Calculated properties

Within PET-OMat-S (machine-learned potential), Hf2NiC in Cmcm is found to have a cell volume (Z = 4) of 231.9 Å³.
CsKTe in R-3m was studied in LDA, where its cell volume (hexagonal axes, 18 atoms) equals 867.6 Å³.
Li3NbSe2Te2 in Cmm2 was studied in SevenNet-0 (machine-learned potential), where its cell volume (16 atoms) equals 538.0 Å³.
Within r2SCAN, V2CrCo in P4/mmm (remark: doubtful) is found to have a cell volume (4 atoms) of 48.38 Å³.
Tl2CdGeS4 in I-42m was studied in PBEsol, where its cell volume equals 383.4 Å³ and its number of formula units Z equals 2.
Within MACE-MPA-0 (machine-learned potential), Pb5Mg2Se2Te5 in R3m is found to have a cell volume (hexagonal axes, 42 atoms) of 1315 Å³.
Within r²SCAN+rVV10, CsSb in I41/a is found to have a cell volume of 1442 Å³ and a number of formula units Z of 16.
Within vdW-DF3-opt2, RbHg2InSe4 in I222 is found to have a cell volume of 504.7 Å³ and a number of atoms in the cell of 16.
Within optB88-vdW, Ga4PAsSb2 in Cm is found to have a cell volume of 421.3 Å³ and a number of atoms in the cell of 16.
Sr3Pd7Al2 in R-3m was studied in PET-OMat-S (machine-learned potential), where its cell volume (hexagonal axes, 36 atoms) equals 719.8 Å³.
MoSnPt2S8 in C2/m was studied in PBE, where its cell volume (Z = 2) equals 533.0 Å³.
C6H14AuN4O12 in P-1 was studied in r²SCAN+D3(BJ), where its cell volume equals 335.4 Å³ and its number of atoms in the cell equals 37.